Simulation summary

At the r2SCAN level, SrCa₅Mg₃ in #193 shows an electric field gradient Vzz at Sr of 4.78 ×10²¹ V/m², a (Vxx − Vyy)/Vzz at the Sr site of 0.00, a size of the Sr NMR quadrupolar coupling CQ of 35.3 MHz, a frequency of the uppermost Sr NQR line of 5.88 MHz, an electric field gradient Vzz at Mg of 0.86 ×10²¹ V/m² and a (Vxx − Vyy)/Vzz at the Mg site of 0.08.
According to r2SCAN, ZrMnNi in #38 has a bare plasma frequency ωpl of 2.38 eV, an rms band velocity at the Fermi level of 2.37 ×10⁵ m/s, a ρ0λ product of 23.1 ×10⁻¹⁶ Ω m², a lowest free-carrier plasma energy of 2.24 eV, a plasma frequency along the direction where it is highest of 2.49 eV and a best-axis ρλ of 20.6 ×10⁻¹⁶ Ω m².
According to r2SCAN, CoPt₂Zn in #123 has a single-crystal elastic constant C11 of 375 GPa, a single-crystal elastic constant C12 of 102 GPa, a single-crystal elastic constant C13 of 167 GPa, a single-crystal elastic constant C33 of 277 GPa, a single-crystal elastic constant C44 of 97.5 GPa and a single-crystal elastic constant C66 of 61.1 GPa.
According to r2SCAN+rVV10, a-Se₀.₈Sb₀.₂ has a volumetric mass density of 4.78 g/cm^3.